Calculated properties

[OFR2] L12 trinickel silicide: cell volume = 41.40 Å³, number of atoms in the cell = 4, volume per atom = 10.35 Å³
[DFT-HSE06] PbZn7Se7Te [No. 156]: volume of the unit cell (Z = 1) = 407.7 Å³
[DFT-r2SCAN] Zr4CN3 [No. 221]: conventional cell volume = 98.40 Å³, number of formula units Z = 1
[SevenNet-0 (machine-learned potential)] Cd2RhMn [No. 225]: volume of the conventional unit cell = 277.5 Å³, number of atoms in the cell = 16
[DFT-r2SCAN] Al3BP4 [No. 115]: volume of the unit cell (8 atoms) = 145.2 Å³
[DFT-HSE06] magnesium fluoride [No. 12]: conventional cell volume (Z = 8) = 307.0 Å³, volume per atom = 12.79 Å³
[DFT-r2SCAN] cadmium indium telluride [No. 5]: cell volume V = 509.5 Å³, number of formula units Z = 2
[DFT-HSE06] Cu3KO2 [No. 12]: unit cell volume = 900.5 Å³, number of atoms in the cell = 48
[DFT-PBEsol] Ni5Co2Cu4 [Cm]: unit cell volume (Z = 2) = 235.8 Å³, volume per atom = 10.72 Å³
[DFT-HSE06] MnCs3Cl5 [No. 140]: conventional cell volume = 1323 Å³, number of atoms in the cell = 36
[DFT-PBEsol] Rb3Cs [No. 225]: volume of the unit cell (16 atoms) = 1454 Å³
[DFT-HSE06] AlInAgZr [No. 47]: cell volume = 77.18 Å³, number of atoms in the cell = 4
[PET-MAD-S 1.6 (machine-learned potential)] zirconium orthosilicate [No. 186]: conventional cell volume (12 atoms) = 278.2 Å³
[DFT-PBE] Zn3Cd3TeS2Se3 [No. 157]: cell volume (12 atoms) = 315.2 Å³, volume per atom = 26.27 Å³
[DFT-PBE] Ga2La [No. 129]: unit cell volume = 145.6 Å³, number of formula units Z = 2, volume per atom = 24.27 Å³
[DFT-r2SCAN] AlSc5 [No. 65]: unit cell volume = 276.0 Å³, number of formula units Z = 2
[DFT-PBEsol] Pb2Te3 [No. 15]: unit-cell volume = 660.5 Å³, number of formula units Z = 4, volume per atom = 33.03 Å³
[SevenNet-l3i5 (machine-learned potential)] Bi3La [No. 139]: cell volume (Z = 2) = 254.1 Å³
[PET-MAD-S 1.6 (machine-learned potential)] LiZnSb [F-43m]: unit cell volume = 253.8 Å³, number of formula units Z = 4
[MACE-MPA-0 (machine-learned potential)] Al2LuLaO6 [No. 123]: unit cell volume = 104.7 Å³, number of formula units Z = 1
[DFT-PBEsol] Zn2AuNiSr [No. 63]: volume of the conventional unit cell (20 atoms) = 377.9 Å³
[PET-MAD-S 1.6 (machine-learned potential)] rubidium niobate [No. 99]: volume of the unit cell (Z = 1) = 81.55 Å³, volume per atom = 16.31 Å³
[DFT-HSE06] Sb3GaN2As2 [Amm2]: volume of the unit cell (Z = 2) = 316.0 Å³, volume per atom = 19.75 Å³
[DFT-r2SCAN] MgIn2ZrN4 [I-42m]: cell volume V (16 atoms) = 238.2 Å³, volume per atom = 14.89 Å³
[PET-OMat-S (machine-learned potential)] Zr2WHfSi4 [Pm]: cell volume V (Z = 1) = 132.7 Å³
[DFT-PBEsol] TaNbSi2 [No. 25]: cell volume V (4 atoms) = 62.54 Å³
[DFT-r2SCAN] K8Sb2O9 [C2/m]: unit cell volume (Z = 2) = 769.5 Å³
[DFT-r2SCAN] ScGeNO2 [Imma]: volume of the unit cell = 200.0 Å³, number of atoms in the cell = 20, volume per atom = 9.998 Å³
[DFT-r2SCAN] B2TeO6 [No. 14]: unit cell volume (18 atoms) = 172.1 Å³
[DFT-r2SCAN] Ti [Im-3m]: unit cell volume = 34.44 Å³, number of atoms in the cell = 2, volume per atom = 17.22 Å³
[rev-vdW-DF2] ErSI [Pmmn]: unit-cell volume = 197.9 Å³, number of atoms in the cell = 6, volume per atom = 32.98 Å³
[PET-OMat-S (machine-learned potential)] Fe3Cu4 [R3]: volume of the conventional unit cell (hexagonal axes) = 246.8 Å³, number of formula units Z = 3, volume per atom = 11.75 Å³